DFT results

Task: estimate the r2SCAN result for cubic cesium silver rhodium fluoride (Cs2AgRhF6) in Fm-3m.
Answer: cell volume V 691.7 Å³ and number of formula units Z 4

Task: estimate the r2SCAN result for rhombohedral TiVCN in R3m.
Answer: cell volume V (hexagonal axes, 12 atoms) 111.5 Å³

Task: estimate the optB88-vdW result for tetragonal intermetallic TaNiAl2 in I4/mmm.
Answer: cell volume V 120.0 Å³ and number of atoms in the cell 8

Task: estimate the SevenNet-0 (machine-learned potential) result for hexagonal sodium scandium telluride (NaScTe2) in P6_3/mmc.
Answer: cell volume V 237.8 Å³ and number of atoms in the cell 8

Task: estimate the r2SCAN result for tetragonal strontium cadmium bismuth fluoride (SrCdBiF) in P4/nmm.
Answer: cell volume V 197.0 Å³, number of formula units Z 2 and volume per atom 24.62 Å³

Task: estimate the r²SCAN+U result for Na6CoCl8 in R-3m.
Answer: cell volume V (hexagonal axes, 45 atoms) 1032 Å³

Q: What does LDA give for orthorhombic intermetallic BaSrCa2Sn2 in Pmn2_1?
A: The cell volume V is 406.2 Å³ and the number of formula units Z is 2.

Q: What does HSE06 give for monoclinic Bi7SbP6Se2 in Cm?
A: The cell volume V is 842.5 Å³ and the number of atoms in the cell is 32.

Task: estimate the PBEsol result for B3 BeSe.
Answer: cell volume V (8 atoms) 134.9 Å³ and volume per atom 16.86 Å³

Task: estimate the PBEsol result for monoclinic Ba4Ag2AsP in P2/m.
Answer: cell volume V 298.3 Å³ and number of formula units Z 1

Q: What does GAM give for monoclinic Ba2GeTe4 in P2_1/m?
A: The cell volume V is 588.0 Å³, the number of atoms in the cell is 14 and the volume per atom is 42.00 Å³.

Task: estimate the LDA result for rhombohedral calcium zirconium oxide (CaZrO3) in R-3c.
Answer: cell volume V (hexagonal axes) 380.7 Å³, number of atoms in the cell 30 and volume per atom 12.69 Å³

Task: estimate the r2SCAN result for orthorhombic intermetallic MgCuZn2 in Cmmm.
Answer: cell volume V (8 atoms) 116.3 Å³ and volume per atom 14.53 Å³

Task: estimate the r2SCAN result for tetragonal intermetallic Mg2Lu2Zr in I4/mmm.
Answer: cell volume V (10 atoms) 252.2 Å³

Q: What does r2SCAN give for Cr2CoP3 in Pnma?
A: The cell volume V (24 atoms) is 300.5 Å³.

Task: estimate the PET-OMat-S (machine-learned potential) result for trigonal titanium cobalt ruthenium silicide (TiCo2RuSi5) in P3m1 (remark: doubtful: it relaxed to a cell whose proportions differ from the given one's by over 8%).
Answer: cell volume V (9 atoms) 127.6 Å³

Task: estimate the PBEsol result for CrB-type CaSi in Cmcm.
Answer: cell volume V 185.0 Å³ and number of formula units Z 4

Q: What does HSEsol give for rhombohedral cesium potassium gold phosphide (Cs2KAu3P2) in R-3m?
A: The cell volume V (hexagonal axes, 24 atoms) is 734.6 Å³ and the volume per atom is 30.61 Å³.

Task: estimate the LDA result for trigonal Zr4Sn2CN in P-3m1.
Answer: cell volume V (Z = 1) 134.6 Å³ and volume per atom 16.83 Å³

Q: What does HSEsol give for tetragonal In2AsP in P-4m2?
A: The cell volume V is 105.1 Å³ and the number of atoms in the cell is 4.

Task: estimate the PBEsol result for rhombohedral indium gallium aluminum nitride (In3GaAlN5) in R3m.
Answer: cell volume V (hexagonal axes) 408.7 Å³ and number of atoms in the cell 30

Task: estimate the HSE06 result for CdHgS2 in P21.
Answer: cell volume V 411.8 Å³ and number of formula units Z 4

Task: estimate the r²SCAN+rVV10 result for GaTeCl in P3m1.
Answer: cell volume V (3 atoms) 91.92 Å³ and volume per atom 30.64 Å³

Q: What does r2SCAN give for ScInS3 in R3c?
A: The cell volume V (hexagonal axes, Z = 6) is 654.0 Å³ and the volume per atom is 21.80 Å³.

Q: What does r2SCAN give for Ca7MgCd2O10 in Cm?
A: The cell volume V is 527.2 Å³, the number of atoms in the cell is 40 and the volume per atom is 13.18 Å³.

Task: estimate the PBEsol result for orthorhombic intermetallic Mg2Co2Ga in Immm.
Answer: cell volume V 149.0 Å³ and number of formula units Z 2

Task: estimate the PBEsol result for monoclinic intermetallic Hf2Ta3 in C2/m.
Answer: cell volume V (Z = 2) 190.3 Å³

Q: What does PBE give for tetragonal intermetallic PtMn in P4/mmm (remark: not the ground state)?
A: The cell volume V is 30.25 Å³ and the number of atoms in the cell is 2.

Q: What does rev-vdW-DF2 give for tetragonal intermetallic MnNi in P4/mmm?
A: The cell volume V is 22.78 Å³, the number of formula units Z is 1 and the volume per atom is 11.39 Å³.

Task: estimate the PBE+D3 result for cubic SbO2 in Fm-3m.
Answer: cell volume V 146.8 Å³ and number of atoms in the cell 12

Q: What does GFN1-xTB (tight binding) give for orthorhombic cobalt nickel silicide (Co2NiSi6) in Cmmm?
A: The cell volume V is 503.5 Å³, the number of formula units Z is 4 and the volume per atom is 13.99 Å³.

Task: estimate the PET-OMAD-S (machine-learned potential) result for monoclinic magnesium cadmium scandium nitride (MgCdScN) in P2/m.
Answer: cell volume V (8 atoms) 140.6 Å³